Simulation summary

Calculations on AlSc₂InN₄ in I4/mmm with MACE-MPA-0 (machine-learned potential) yield a unit cell volume of 179.0 Å³ and a number of atoms in the cell of 16. With r²SCAN+rVV10, we obtain for Hf2ZrAg in P4/mmm a cell volume (Z = 1) of 83.16 Å³. Calculations on NbTiN2Br2 in P-6m2 with PET-OMat-S (machine-learned potential) (remark: doubtful: it relaxed to a cell whose proportions differ from the given one's by over 8%) yield a unit-cell volume (Z = 1) of 118.7 Å³. Calculations on KCN in R3m with DFT (PBEsol) yield a volume of the unit cell (hexagonal axes, 9 atoms) of 168.2 Å³ and a volume per atom of 18.69 Å³. Calculations on W₁₇InP₂ in P4/mmm with r2SCAN meta-GGA yield a volume of the conventional unit cell (Z = 1) of 333.0 Å³. Calculations on YAgCuCd in F-43m with MACE-MPA-0 (machine-learned potential) yield a conventional cell volume (Z = 4) of 327.2 Å³. Calculations on TiSi in Cmmm with r²SCAN+rVV10 yield a unit-cell volume of 57.42 Å³ and a number of atoms in the cell of 4. Calculations on LaIrSi in P4/nmm with r²SCAN+rVV10 yield a cell volume (6 atoms) of 129.2 Å³.